{"formula": "cubic Sr₂BiFeO₆", "sg": "Fm-3m", "xc": "MACE-MPA-0 (machine-learned potential)", "remark": "not the ground state", "volume of the conventional unit cell (40 atoms) [Å³]": 554.5, "volume per atom [Å³]": 13.86}
{"formula": "rhombohedral InSeBr", "sg": "R3m", "xc": "HSE06+D3", "volume of the conventional unit cell (hexagonal axes) [Å³]": 244.4, "number of atoms in the cell": 9}
{"formula": "orthorhombic Sc₂HfO₅", "sg": "Cmc2₁", "xc": "PBE", "volume of the conventional unit cell [Å³]": 437.6, "number of atoms in the cell": 32}
{"formula": "tetragonal WGeSi", "sg": "I4mm", "xc": "rev-vdW-DF2", "volume of the conventional unit cell (6 atoms) [Å³]": 87.75}
{"formula": "orthorhombic ZnPd₃F₈", "sg": "Cmmm", "xc": "r²SCAN+rVV10", "volume of the conventional unit cell (24 atoms) [Å³]": 318.2}
{"formula": "rhombohedral S", "sg": "R-3", "xc": "PBEsol", "volume of the conventional unit cell (hexagonal axes) [Å³]": 412.2, "number of atoms in the cell": 18, "volume per atom [Å³]": 22.90}
{"formula": "β-Nb₂N", "xc": "PBE", "volume of the conventional unit cell (Z = 3) [Å³]": 122.6}
{"formula": "RuP2", "sg": "Immm", "xc": "MACE-MPA-0 (machine-learned potential)", "volume of the conventional unit cell (6 atoms) [Å³]": 90.20}
{"formula": "HgMnS2", "sg": "Cm", "xc": "PBEsol", "volume of the conventional unit cell (8 atoms) [Å³]": 180.1, "volume per atom [Å³]": 22.51}
{"formula": "hexagonal Ti₂S", "sg": "P6₃/mmc", "xc": "HSE12", "volume of the conventional unit cell (6 atoms) [Å³]": 93.68}
{"formula": "rhombohedral Zn₅S₂SeTe₂", "sg": "R3m", "xc": "PET-OMat-S (machine-learned potential)", "volume of the conventional unit cell (hexagonal axes) [Å³]": 735.5, "number of formula units Z": 3}
{"formula": "orthorhombic La₃ReO₈", "sg": "Cmcm", "xc": "PBEsol", "volume of the conventional unit cell [Å³]": 660.4, "number of formula units Z": 4}
{"formula": "tetragonal Rb₂LiTbCl₆", "sg": "I4/m", "xc": "r2SCAN", "volume of the conventional unit cell (20 atoms) [Å³]": 554.8}
{"formula": "Ca2Ni6SnC", "sg": "R-3m", "xc": "PBEsol", "volume of the conventional unit cell (hexagonal axes) [Å³]": 441.8, "number of atoms in the cell": 30}
{"formula": "orthorhombic Zr₄NbC₃N₂", "sg": "Imm2", "xc": "PET-MAD-S 1.6 (machine-learned potential)", "volume of the conventional unit cell [Å³]": 247.2, "number of formula units Z": 2, "volume per atom [Å³]": 12.36}
{"formula": "tetragonal TaWSi₄", "sg": "P4/mmm", "xc": "PBEsol", "volume of the conventional unit cell (Z = 1) [Å³]": 83.09}